DFT results

## Nb12NiGa3 (Pmmm)
DFT-r2SCAN results
formation energy: -0.2 eV per atom

## molybdenum diboride (P6_3/mmc, No. 194)
DFT-r2SCAN results
formation energy: -0.3 eV per atom
experiment: MoB2 (phase not stated): formation enthalpy -23 kcal/mol, or -0.332 eV/atom (298 K)

## Dy3Ga5 (Pnma, No. 62)
DFT-r2SCAN results
formation energy: -0.7 eV per atom

## NS2O (P-1, No. 2)
r2SCAN+D3(BJ) results
formation energy: -0.2 eV per atom

## dicobalt silicide (Pnma, No. 62)
PBE+D3 results
formation energy: -0.5 eV per atom
experiment: formation enthalpy -27.6 kcal/mol (Co2Si type, orthorhombic)

## LaCu4GeP2 (P4/nmm)
DFT-r2SCAN results
formation energy: -0.5 eV per atom

## Fe3Co7 (C2/m, No. 12)
DFT-r2SCAN results
formation energy: -0.1 eV per atom

## CdReO4I (C2/m, No. 12)
DFT-r2SCAN results
formation energy: -1.5 eV per atom

## Pd6AuIn5 (Immm)
DFT-r2SCAN results
formation energy: -0.5 eV per atom

## Na3Mn2CrS6 (C2/m)
DFT-r2SCAN results
formation energy: -1.2 eV per atom

## Zr2NiSn (P2_1/m, No. 11)
DFT-r2SCAN results
formation energy: -0.5 eV per atom

## RbTiO(NO3)3 (P2_1, No. 4)
r2SCAN+rVV10 results
formation energy: -1.2 eV per atom

## Zr3S4Te2 (P3m1, No. 156)
r2SCAN+D3(BJ) results
formation energy: -1.6 eV per atom

## PbBF5 (Pmn2_1, No. 31)
DFT-r2SCAN results
formation energy: -2.9 eV per atom

## TiCo3Ir2Al2 (P-4m2)
DFT-r2SCAN results
formation energy: -0.6 eV per atom

## copper(II) selenide (Pbca, No. 61)
r2SCAN+rVV10 results
formation energy: -0.1 eV per atom
experiment: CuSe (P63/mmc): formation enthalpy -39.5 kJ/mol, or -0.205 eV/atom (298 K)